| crystal | space group | functional | mean nearest-neighbour (NN) distance of magnesium for a coordination number of 4 [angstrom] |
|---|---|---|---|
| Cd2MgZn3Te6 | P1 | r²SCAN | 2.778 |